DFT results

## monoclinic Cs2NbF6 (space group C2/m, no. 12)
PBE results
magnetic moment: 1.00 μB/formula unit

## Tb4O4BrCl3 (space group P4mm)
PBE results
remark: 4f moments left out
magnetic moment: 0.00 μB/formula unit

## trigonal Ir7Fe2 (space group P-31m, no. 162)
HSE06 results
remark: not the ground state
magnetic moment: 8.22 μB/formula unit

## wurtz-stannite Li2CdGeO4
r2SCAN results
magnetic moment: 0.00 μB/formula unit

## Al4Se3 (space group Pnnm)
r²SCAN+rVV10 results
magnetic moment: 0.00 μB/formula unit

## orthorhombic FePO4 (space group Cmcm, no. 63)
r²SCAN+U results
magnetic moment: 0.00 μB/formula unit

## hexagonal ScNbN2 (space group P6_3/mmc, no. 194)
HSE06 results
magnetic moment: 0.00 μB/formula unit

## cubic CoTa2 (space group Fm-3m, no. 225)
PBEsol results
remark: another spin order may be lower
magnetic moment: 0.78 μB/formula unit

## tetragonal Nb2CrSi2 (space group P4/mbm, no. 127)
r2SCAN results
magnetic moment: 2.4 μB/formula unit

## triclinic K3GeBS5 (space group P-1, no. 2)
r2SCAN results
magnetic moment: 0.00 μB/formula unit

## hexagonal U2Cr (space group P6/mmm, no. 191)
r2SCAN results
magnetic moment: 0.00 μB/formula unit

## hexagonal NaPd (space group P-6m2, no. 187)
r2SCAN results
magnetic moment: 0.00 μB/formula unit

## tetragonal Rb2TaNbN4 (space group I-4, no. 82)
r²SCAN+rVV10 results
magnetic moment: 0.00 μB/formula unit

## UIr2 (space group Fd-3m)
WC results
magnetic moment: 1.12 μB/formula unit

## rhombohedral ZnAlAsS (space group R3m, no. 160)
HSEsol results
magnetic moment: 0.00 μB/formula unit

## CeInOSe2 (space group P4/nmm)
r²SCAN+SOC results
remark: other calculations of this phase find no net moment
magnetic moment: 0.56 μB/formula unit

## orthorhombic Tl2SrO2F4 (space group Ccce, no. 68)
r2SCAN results
magnetic moment: 0.00 μB/formula unit

## tetragonal FeTe (space group P4/nmm, no. 129)
LDA results
remark: other calculations of this phase find no net moment
magnetic moment: 2.00 μB/formula unit

## CsPaO3 (space group Fd-3m)
r2SCAN results
magnetic moment: 0.00 μB/formula unit

## monoclinic CrWO4 (space group C2/m, no. 12)
r²SCANh results
magnetic moment: 0.00 μB/formula unit

## monoclinic TiV (space group P2_1/m, no. 11)
PBEsol results
magnetic moment: 0.00 μB/formula unit

## cubic HfFeSb (space group F-43m, no. 216)
PBE results
magnetic moment: 1.00 μB/formula unit

## hexagonal Ta2CrN3 (space group P-62m, no. 189)
PBE results
remark: another spin order may be lower
magnetic moment: 1.55 μB/formula unit

## monoclinic FeNiB8 (space group C2/m, no. 12)
revPBE results
remark: another spin order may be lower
magnetic moment: 0.79 μB/formula unit

## CuTiS2 (space group R3m)
PBEsol results
magnetic moment: 0.00 μB/formula unit

## Cs2PbSe2 (space group C2/m)
PBE results
magnetic moment: 0.00 μB/formula unit

## tetragonal Ti2Co (space group I4/mmm, no. 139)
LDA results
magnetic moment: 0.00 μB/formula unit

## Cr4Fe5 (space group I4/mmm)
mBEEF results
remark: another spin order may be lower
magnetic moment: 10.79 μB/formula unit

## BeCdSn2As4 (space group I-42m)
r²SCAN+rVV10 results
magnetic moment: 0.00 μB/formula unit

## triclinic Nb12SnGe3 (space group P-1, no. 2)
r2SCAN results
magnetic moment: 0.00 μB/formula unit

## tetragonal LaCo2Ge2 (space group I4/mmm, no. 139)
PBE results
magnetic moment: 0.00 μB/formula unit

## cubic NiFe (space group Fd-3m, no. 227)
LDA results
magnetic moment: 2.87 μB/formula unit